Simulation summary

r2SCAN predicts that orthorhombic Ta4VMo (space group Amm2) has a unit-cell volume of 202.5 Å³ and a number of formula units Z of 2.